Computed values

## tetragonal LaPdGa$_{2}$Al$_{4}$ [P4/mmm]
r²SCAN results
unit cell volume (Z = 1): 151.0 Å³

## monoclinic HfSnZr$_{2}$S$_{8}$ [P2/m]
r²SCAN+rVV10 results
unit-cell volume (12 atoms): 274.8 Å³

## orthorhombic ordered CoGe$_{0.5}$Si$_{0.5}$ [Pmn2$_{1}$]
GGA-PBEsol results
cell volume V: 95.69 Å³
number of atoms in the cell: 8

## Ca2CuO2Cl [R-3m]
GGA-PBEsol results
volume of the unit cell (hexagonal axes): 319.6 Å³
number of atoms in the cell: 18

## orthorhombic CaGe$_{2}$O$_{5}$ [Pbam]
SevenNet-0 (machine-learned potential) results
volume of the conventional unit cell: 362.4 Å³
number of formula units Z: 4
volume per atom: 11.32 Å³

## BiCdTe [R-3m]
optB86b-vdW results
cell volume (hexagonal axes, Z = 6): 619.4 Å³

## Ru2Co [P-3m1]
SevenNet-l3i5 (machine-learned potential) results
cell volume V (6 atoms): 79.67 Å³

## triclinic MnFeRe$_{2}$O$_{8}$ [P1]
r²SCAN+U results
unit-cell volume: 135.4 Å³
number of atoms in the cell: 12